First-principles data

| Compound | Space group | System | Method | Remark | Result |
|---|---|---|---|---|---|
| Na2CaCdAs2 | Pmc21 | - | r2SCAN meta-GGA | - | atomic volume 23.5 Å3/atom |
| rhombohedral NaBiO3(0001)/hexagonal MoSe2(0001) | - | - | r2SCAN+rVV10 | - | work of interfacial separation 0.345 J/m^2; minimum interfacial distance 3.10 Å; dipole potential step across the interface -0.395 eV |
| GaIrSe3 | Pnma | - | r2SCAN meta-GGA | - | static relative permittivity 10.1 |
| SrPdP2 | Cmcm | - | r2SCAN meta-GGA | - | real dielectric function ε1(633 nm) -4.0; imaginary part of the dielectric function at 633 nm 7.3 |
| Y3(BO3)S3 | P-1 | calculated at 600 K | r2SCAN meta-GGA | - | 50% thermal conductivity accumulation frequency 58 cm⁻¹; 90% thermal conductivity accumulation frequency 159 cm⁻¹ |
| Sc3ZrCu2 | P4mm | - | r2SCAN meta-GGA | - | CIE L* 80; a* (CIELAB colour) -2; color parameter b* 7; C* 7 |
| AgAlGeSe3S | P1 | - | DFT (PBEsol) | - | isotropic aggregate VS 2.037 km s⁻¹; elastic-constant Debye temperature TD 235.4 K |
| Be2CuGaTe4 | I-42m | Zn_Ga, on 1 of 4 sublattice sites | r2SCAN meta-GGA | - | substitutional energy 0.20 eV |
| BeZn4Se3Te2 | Imm2 | (100) surface, 8.1 Å film | DFT (PBEsol) | - | calculated lowest direct bandgap 1.738 eV |
| LaPd2PtP | P4/nmm | - | r2SCAN meta-GGA | - | reflectivity at 450 nm 51 %; reflectivity at 550 nm 45 %; reflectivity at 633 nm 46 %; reflectivity at 650 nm 47 % |
| RhIrAs6 | C2/m | - | r2SCAN meta-GGA | - | distance between the nearest iridium and arsenic atoms 2.45 Å; distance between the nearest rhodium and arsenic atoms 2.45 Å |
| ordered Cd0.75Zn0.25Se0.5Te0.5 | R3m | - | PET-OMat-S (machine-learned potential) | - | ΔHf -0.53 eV atom⁻¹ |
| SrTa4O11 | P6322 | - | r2SCAN meta-GGA | - | optical dielectric constant 4.78; ionic dielectric constant 35.1; refr. index 2.19; birefringence 0.062; optical reflectivity at photon energies below Eg 0.138; electronic polarisability 27.9 Å³ per formula unit |
| Y2Fe3Al9 | C2/c | - | r2SCAN meta-GGA | - | magnetic moment 0.00 μB per atom |
| Hf3Rh5 | Cmmm | - | r2SCAN meta-GGA | - | Hf 5d partial density of states at the Fermi level per eV per Hf atom 0.19; Rh 4d partial density of states at the Fermi level per eV per Rh atom 0.46 |
| ZrAs2O6F2 | P-3m1 | external pressure of 2 GPa | r2SCAN+D3(BJ) | doubtful: two programs disagree under rVV10 | lowest zone-center optical phonon frequency (negative if imaginary) 25.39 cm⁻¹ |
| Ca2ZnSbAs | P21/m | - | r2SCAN+rVV10 | - | hole mass along the b-axis 0.094 m_0; mh* (3° from a*) 0.68 m_0; effective mass of holes at 3° to the c-axis 0.73 m_0 |
| Ag | R-3m | - | r2SCAN+rVV10 | - | ΔHf 0.00 eV atom⁻¹ |
| Y6Ni2Cu | Immm | - | r2SCAN meta-GGA | - | CIE L* 79; a* (CIELAB colour) 0.00; color parameter b* 3; C* 3 |
| trigonal SrMg2N2(0001)/hexagonal ZnO(10-10) heterostructure | - | - | r2SCAN+rVV10 with HSE06 band edges | - | valence band discontinuity ΔEv (positive if higher in SrMg2N2) 1.48 eV; conduction band discontinuity ΔEc (positive if higher in SrMg2N2) 1.91 eV |
| BaCaHgSb2 | Cmc21 | - | r2SCAN+rVV10 | - | Vzz(Ba) 2.73 ×10²¹ V/m²; Ba quadrupolar asymmetry parameter ηQ 0.49; absolute value of the nuclear quadrupole coupling constant of barium 15.6 MHz; highest nuclear quadrupole resonance frequency of barium 8.10 MHz; Vzz(Ca) 1.20 ×10²¹ V/m²; Ca quadrupolar asymmetry parameter ηQ 0.22 |
| MgPtO3 | R3c | (11-20) slab, 10.3 Å thick film | MACE-MPA-0 (machine-learned potential) | - | surface energy σ 1.51 J/m^2 |
| Fe4O5F3 | P1 | - | r2SCAN meta-GGA | - | ΘCW -988 K |
| wurtzite-stannite Ag2ZnGeS4 | - | V_Zn^{×}, Zn-rich regime | r2SCAN meta-GGA | - | E_f (unrelaxed) 3.54 eV; change in total magnetic moment 0.0 μ_B |